DFT results

According to PET-MAD-S 1.6 (machine-learned potential), PdLa2Mg2 (No. 139) ((001) biaxial strain, ε∥ = +3%, ε⊥ = 0) has a frequency of the lowest Γ-point optical mode (negative values denote imaginary frequencies) of 27.83 cm^-1.

At the r²SCAN level, SnCdLi2Br6 (No. 146) (-1.5% equibiaxial strain in (10-10)) shows a frequency of the lowest Γ-point optical mode (negative values denote imaginary frequencies) of 50.85 cm^-1.

At the r²SCAN level, Ga3AsSb2 (I-4m2) shows a frequency of the lowest Γ-point optical mode (negative values denote imaginary frequencies) of 57.10 cm^-1, an average κL at 300 K of 22.98 W/mK, an in-plane (⊥ c) lattice thermal conductivity at 300 K of 24.66 W/mK, a phonon thermal conductivity along the c-axis at 300 K of 19.60 W/mK and a mean κ_lat of the monoisotopic crystal at T = 300 K of 23.45 W/mK.

According to r²SCAN, Mn2La2O3Te2 (No. 139) (-1.6% equibiaxial strain in (100)) has a frequency of the lowest Γ-point optical mode (negative values denote imaginary frequencies) of 62.70 cm^-1.

At the GGA-PBEsol level, chalcopyrite cadmium tin arsenide ([110] axis strained by +3%, remaining dimensions unchanged) shows a frequency of the lowest Γ-point optical mode (negative values denote imaginary frequencies) of 43.12 cm^-1.

According to PET-OMAD-S+D3(BJ) (machine-learned potential), AlInTe3 (No. 11) (lattice fixed to that of BiAlTe3) has a frequency of the lowest Γ-point optical mode (negative values denote imaginary frequencies) of 33.74 cm^-1.

According to r²SCAN, BaHOCl (P63mc) (on the lattice of BaHOBr) has a frequency of the lowest Γ-point optical mode (negative values denote imaginary frequencies) of 25.48 cm^-1, a mean electronic dielectric constant ε∞ of 2.545, a long-wavelength refractive index n∞ averaged over polarisation directions of 1.595 and an optical birefringence (extraordinary minus ordinary) of -0.030.

At the BEEF-vdW level, L12 Rh3Ti ([111] axis strained by +3%, remaining dimensions unchanged) shows a frequency of the lowest Γ-point optical mode (negative values denote imaginary frequencies) of 134.5 cm^-1.

At the r²SCAN level, AlIn2Se2S2 (C2/m) shows a frequency of the lowest Γ-point optical mode (negative values denote imaginary frequencies) of 54.65 cm^-1.

According to GGA-PBEsol, Sn5RhCa (No. 123) has a frequency of the lowest Γ-point optical mode (negative values denote imaginary frequencies) of 53.85 cm^-1, a phonon resistivity ρph perpendicular to c at T = 300 K of 32.84 uOhm cm, a phonon-limited resistivity along the c axis at 300 K of 38.01 uOhm cm, a dimensionless electron–phonon coupling λel-ph of 0.548 and an electron mean free path at 300 K of 6.433 nm.

According to GGA-PBEsol, In4GaAl3P8 (P-4m2) has a frequency of the lowest Γ-point optical mode (negative values denote imaginary frequencies) of 44.55 cm^-1, a mean electronic dielectric constant ε∞ of 9.905, an average κL at 300 K of 29.98 W/mK, an in-plane (⊥ c) lattice thermal conductivity at 300 K of 34.95 W/mK, a phonon thermal conductivity along the c-axis at 300 K of 20.03 W/mK and a mean κ_lat of the monoisotopic crystal at T = 300 K of 30.16 W/mK.

According to r²SCAN, tilasite (MgCaAsO4F) (under 4 GPa pressure) has a frequency of the lowest Γ-point optical mode (negative values denote imaginary frequencies) of 54.27 cm^-1, a mean electronic dielectric constant ε∞ of 2.845 and a long-wavelength refractive index n∞ averaged over polarisation directions of 1.687. When MgCaAsO4F (tilasite, C2/c) at ambient pressure is measured, the refractive index is 1.66 (single crystal, at 589 nm, single listed index).